MgSO4 (space group I41/amd)
functional: HSE06
unit cell volume (Z = 4): 247.3 Å³

perovskite neodymium scandate
functional: r2SCAN+U
unit cell volume (Z = 4): 259.4 Å³
volume per atom: 12.97 Å³

TaTiC2 (space group P-6m2)
functional: r2SCAN
unit cell volume: 131.4 Å³
number of formula units Z: 3

tetragonal BiOI (space group P4/nmm)
functional: PBE+D3(BJ)
unit-cell volume (6 atoms): 146.0 Å³
volume per atom: 24.33 Å³

Ca3EuH8 (space group Cmmm)
functional: r2SCAN
conventional cell volume: 327.6 Å³
number of formula units Z: 2

Ag4Te3 (space group R-3m)
functional: r2SCAN
volume of the conventional unit cell (hexagonal axes, 21 atoms): 518.4 Å³

Ir2CoNiAl4 (space group P4mm)
functional: r2SCAN
unit cell volume (Z = 1): 100.5 Å³
volume per atom: 12.57 Å³

Ag2IrCl6 (space group R-3)
functional: HSE06+D3(BJ)
cell volume V (hexagonal axes, Z = 3): 588.5 Å³

WCr4 (space group I4/m)
functional: MACE-MPA-0 (machine-learned potential)
volume of the conventional unit cell: 128.2 Å³
number of atoms in the cell: 10

Co2CuAl (space group P4/mmm)
functional: PET-OMat-S (machine-learned potential)
volume of the conventional unit cell (4 atoms): 45.75 Å³

Nb2ReZn (space group P4/mmm)
functional: r2SCAN
conventional cell volume (4 atoms): 64.59 Å³

NbWSe4 (space group Pmma)
functional: r2SCAN+rVV10
volume of the conventional unit cell: 256.7 Å³
number of atoms in the cell: 12

ScInGa2N4 (space group Cm)
functional: r2SCAN
unit cell volume: 173.4 Å³
number of atoms in the cell: 16
volume per atom: 10.84 Å³

Pd4Cu3Ga2 (space group P-3m1)
functional: PBEsol
conventional cell volume: 119.6 Å³
number of atoms in the cell: 9
volume per atom: 13.29 Å³

cesium hexafluoroaurate (space group R-3m)
functional: SCAN+rVV10
unit-cell volume (hexagonal axes, Z = 3): 417.6 Å³

L12 Ni3Pt (space group Pm-3m)
functional: AM05
unit cell volume: 46.16 Å³
number of formula units Z: 1